Simulation summary

We ran GGA-PBEsol on orthorhombic CsAuHgSe₂ [Cmme, #67] and found that its unit cell volume (20 atoms) is 609.6 Å³.